{"compound": "rock-salt CoO", "space_group": "Fm-3m", "method": "derived from harmonic phonons (r2SCAN+U, with PBEsol+U's Born charges)", "r2SCAN+U lattice heat capacity per unit volume at 298 K in the harmonic approximation [MJ/(m³·K)]": 3.57}